First-principles data

Pb3Se4 in C2/m | PET-OMAD-S (machine-learned potential) | cell volume (14 atoms) 414.0 Å³ | volume per atom 29.57 Å³
In3GaN4 in P3m1 | PET-MAD-S 1.6 (machine-learned potential) | cell volume 116.1 Å³ | number of formula units Z 1